Calculated properties

With DFT-HSE06, we obtain for monoclinic Sr3MoO6 in C2/m, No. 12 an electronic permittivity of 3.98, a refractive index of 1.99, a birefringence of 0.024, a reflectance below the gap of 0.110 and an electronic polarisability of 17.6 Å³ per formula unit. Calculations on monoclinic Mg2MnIn3S8 in C2/m, No. 12 with DFT-HSE06 yield an electronic permittivity of 6.53, a refractive index of 2.56, a birefringence of 0.178, a reflectance below the gap of 0.191 and an electronic polarisability of 47.2 Å³ per formula unit. With DFT-r2SCAN, we obtain for rhombohedral Ca3Ta4O12F2 in R-3m, No. 166 (remark: has imaginary modes) an electronic permittivity of 4.14, an ionic permittivity of 93.8, a refractive index of 2.03, a birefringence of 0.055, a reflectance below the gap of 0.116 and an electronic polarisability of 34.6 Å³ per formula unit. With DFT-HSE06, we obtain for trirutile-type NiTa2O6 an electronic permittivity of 4.81, a refractive index of 2.19, a birefringence of 0.101, a reflectance below the gap of 0.139 and an electronic polarisability of 13.6 Å³ per formula unit. Calculations on monoclinic CaTi2F10 in C2, No. 5 with DFT-r2SCAN (remark: has imaginary modes) yield an electronic permittivity of 2.18, a refractive index of 1.48, a birefringence of 0.010, a reflectance below the gap of 0.037, an electronic polarisability of 13.8 Å³ per formula unit and a highest polar longitudinal frequency of 797 cm-1. Calculations on Ca3SeF3 in R-3 with DFT-r2SCAN yield an electronic permittivity of 4.47, an ionic permittivity of 6.35, a refractive index of 2.11, a birefringence of 0.115, a reflectance below the gap of 0.128 and an electronic polarisability of 17.2 Å³ per formula unit. Calculations on tetragonal ScNbSi2O8 in I-4m2, No. 119 with DFT-r2SCAN yield an electronic permittivity of 4.33, an ionic permittivity of 10.1, a refractive index of 2.08, a birefringence of 0.065, a reflectance below the gap of 0.123 and an electronic polarisability of 15.7 Å³ per formula unit. With DFT-HSE06, we obtain for orthorhombic CsPbBr3 in Pnma, No. 62 an electronic permittivity of 3.70, a refractive index of 1.92, a birefringence of 0.112, a reflectance below the gap of 0.100 and an electronic polarisability of 20.8 Å³ per formula unit.